First-principles data

[r²SCAN] NiIrCuGa in Pmmm: resistivity–mean free path product along the worst axis = 9.57 ×10⁻¹⁶ Ω m²
[r²SCAN] Li3Mg2IrO6 in C2/m: energy separation to the next valence band of the same spin = 0.32 eV